According to r2SCAN+rVV10, Ca₂InBi₂ (space group P6₃/mmc, hexagonal) has a spectral width of the hyperbolic regime of 0.00 eV and a mean imaginary part of the interband dielectric function from 800 to 2500 nm of 18.
According to r²SCAN, Ca₂Au₅Ga₄ (space group Fmmm, orthorhombic) has a spectral width of the hyperbolic regime of 0.00 eV and a mean imaginary part of the interband dielectric function from 800 to 2500 nm of 51.
According to r²SCAN, Mg3RhZn (space group Pmmn) has a spectral width of the hyperbolic regime of 0.00 eV and a mean imaginary part of the interband dielectric function from 800 to 2500 nm of 35.
According to r²SCAN, Rh3PdB2 (space group C2/m) has a spectral width of the hyperbolic regime of 0.00 eV and a mean imaginary part of the interband dielectric function from 800 to 2500 nm of 47.
At the r²SCAN level, YNiGa₃Al (space group Cmcm, orthorhombic) shows a spectral width of the hyperbolic regime of 0.00 eV and a mean imaginary part of the interband dielectric function from 800 to 2500 nm of 43.
At the r²SCAN level, Ca₂NiSn₃ (space group Cm, monoclinic) shows a spectral width of the hyperbolic regime of 0.00 eV and a mean imaginary part of the interband dielectric function from 800 to 2500 nm of 35.
According to r²SCAN, Nb₄SnC₂S (space group P6̄m2, hexagonal) has a spectral width of the hyperbolic regime of 0.00 eV and a mean imaginary part of the interband dielectric function from 800 to 2500 nm of 46.
At the r²SCAN level, ScZnSn₂ (space group P4/mmm, tetragonal) shows a spectral width of the hyperbolic regime of 0.00 eV and a mean imaginary part of the interband dielectric function from 800 to 2500 nm of 48.
According to r²SCAN, Sc2InAl5 (space group Amm2) has a spectral width of the hyperbolic regime of 0.00 eV and a mean imaginary part of the interband dielectric function from 800 to 2500 nm of 40.
According to r²SCAN, Mg₇In₅ (space group C2/m, monoclinic) has a spectral width of the hyperbolic regime of 0.00 eV and a mean imaginary part of the interband dielectric function from 800 to 2500 nm of 84.
At the r²SCAN level, ScCu2AgGa2 (space group P-3m1) shows a spectral width of the hyperbolic regime of 0.00 eV and a mean imaginary part of the interband dielectric function from 800 to 2500 nm of 47.
According to r²SCAN, Y2ZrPd5Al2 (space group P4/mbm) has a spectral width of the hyperbolic regime of 0.00 eV and a mean imaginary part of the interband dielectric function from 800 to 2500 nm of 32.
According to r²SCAN, Ca₃Ru (space group Pnma, orthorhombic) has a spectral width of the hyperbolic regime of 0.00 eV and a mean imaginary part of the interband dielectric function from 800 to 2500 nm of 31.
According to r²SCAN, Y2Ni2Ga (space group Cmmm) has a spectral width of the hyperbolic regime of 0.00 eV and a mean imaginary part of the interband dielectric function from 800 to 2500 nm of 33.
At the r2SCAN+rVV10 level, BaRhBi₂ (space group Cmcm, orthorhombic) shows a spectral width of the hyperbolic regime of 0.00 eV and a mean imaginary part of the interband dielectric function from 800 to 2500 nm of 27.
At the r²SCAN level, CaAu₄Ga₄ (space group P4₂/nmc, tetragonal) shows a spectral width of the hyperbolic regime of 0.00 eV and a mean imaginary part of the interband dielectric function from 800 to 2500 nm of 51.
At the r²SCAN level, Y2Zn5Ga3 (space group Ibam) shows a spectral width of the hyperbolic regime of 0.00 eV and a mean imaginary part of the interband dielectric function from 800 to 2500 nm of 25.
At the r²SCAN level, Ca₂Mg₃ (space group P4/mmm, tetragonal) shows a spectral width of the hyperbolic regime of 0.00 eV and a mean imaginary part of the interband dielectric function from 800 to 2500 nm of 23.
At the r2SCAN+rVV10 level, IrIn₄S₂ (space group C2/m, monoclinic) shows a spectral width of the hyperbolic regime of 0.22 eV and a mean imaginary part of the interband dielectric function from 800 to 2500 nm of 13.
At the r2SCAN+rVV10 level, Sr2Pt (space group C2/m) shows a spectral width of the hyperbolic regime of 0.00 eV and a mean imaginary part of the interband dielectric function from 800 to 2500 nm of 24.
According to r²SCAN, Ba₂Ga₇Si (space group P4̄m2, tetragonal) has a spectral width of the hyperbolic regime of 0.00 eV and a mean imaginary part of the interband dielectric function from 800 to 2500 nm of 29.
At the r²SCAN level, hcp Al (space group P6₃/mmc, hexagonal) shows a spectral width of the hyperbolic regime of 0.00 eV and a mean imaginary part of the interband dielectric function from 800 to 2500 nm of 60.
At the r²SCAN level, Ca₃Cu₂In₄ (space group C2/m, monoclinic) shows a spectral width of the hyperbolic regime of 0.00 eV and a mean imaginary part of the interband dielectric function from 800 to 2500 nm of 29.
According to r²SCAN, Ca₄MgRh (space group C2/c, monoclinic) has a spectral width of the hyperbolic regime of 0.00 eV and a mean imaginary part of the interband dielectric function from 800 to 2500 nm of 33.
According to r²SCAN, ScMg₅In₆ (space group Immm, orthorhombic) has a spectral width of the hyperbolic regime of 0.00 eV and a mean imaginary part of the interband dielectric function from 800 to 2500 nm of 55.
At the r²SCAN level, La₂Cu₅Ga (space group Cmcm, orthorhombic) shows a spectral width of the hyperbolic regime of 0.00 eV and a mean imaginary part of the interband dielectric function from 800 to 2500 nm of 46.
At the r²SCAN level, CaY₂Al₉ (space group R3̄m, rhombohedral) shows a spectral width of the hyperbolic regime of 0.00 eV and a mean imaginary part of the interband dielectric function from 800 to 2500 nm of 64.
According to r²SCAN, La2NiAl10 (space group I4/mmm) has a spectral width of the hyperbolic regime of 0.00 eV and a mean imaginary part of the interband dielectric function from 800 to 2500 nm of 41.
According to r²SCAN, Rh₆IrAl (space group P4/mmm, tetragonal) has a spectral width of the hyperbolic regime of 0.00 eV and a mean imaginary part of the interband dielectric function from 800 to 2500 nm of 92.
According to r²SCAN, Pd₆Zn₂P (space group P6̄2m, hexagonal) has a spectral width of the hyperbolic regime of 0.00 eV and a mean imaginary part of the interband dielectric function from 800 to 2500 nm of 43.
According to r²SCAN, RhCuGa₆ (space group Cmmm, orthorhombic) has a spectral width of the hyperbolic regime of 0.00 eV and a mean imaginary part of the interband dielectric function from 800 to 2500 nm of 41.
According to r²SCAN, CaRu₂GaC (space group Cmcm, orthorhombic) has a spectral width of the hyperbolic regime of 0.00 eV and a mean imaginary part of the interband dielectric function from 800 to 2500 nm of 40.